Calculated properties

Within mBJ, Mn2AsF (P4/mmm, #123) is found to have a calculated band gap in mBJ of 0.00 eV.